r²SCAN predicts that CSi2 (C2/m) has a unit cell volume (12 atoms) of 159.6 Å³.
r²SCAN gives HfTi2AlN (Cmcm) a unit cell volume (Z = 4) of 294.8 Å³.
r²SCAN+rVV10 gives RbZnScS3 (Cmcm) a unit cell volume (24 atoms) of 556.3 Å³.
r²SCAN+rVV10 gives RaCe2S3 (P-3m1) a unit cell volume of 163.6 Å³ and a number of formula units Z of 1.
GGA-PBEsol predicts that Ti16GaSi31 (C2) has a unit cell volume of 1331 Å³, a number of atoms in the cell of 96 and a volume per atom of 13.86 Å³.
PET-OMAD-S (machine-learned potential) gives LuTaGe4 (Amm2) a unit cell volume (12 atoms) of 211.8 Å³.
rev-vdW-DF2 predicts that ScGe2SbTe5 (P3m1) has a unit cell volume (9 atoms) of 262.3 Å³.
MACE-MPA-0 (machine-learned potential) gives Fe4Co (P-3m1) a unit cell volume (Z = 2) of 116.2 Å³ and a volume per atom of 11.62 Å³.
PET-OMat-S (machine-learned potential) predicts that Mg3ZnO4 (Pm-3m) has a unit cell volume of 78.32 Å³ and a number of formula units Z of 1.
r²SCAN gives CuCNTe (P63mc) a unit cell volume (Z = 2) of 186.1 Å³ and a volume per atom of 23.26 Å³.
PET-OMAD-S (machine-learned potential) gives In2GaP3 (I-4m2) a unit cell volume (Z = 2) of 282.8 Å³.
r²SCAN predicts that Ti4MoN4 (I4/m) has a unit cell volume of 187.0 Å³, a number of formula units Z of 2 and a volume per atom of 10.39 Å³.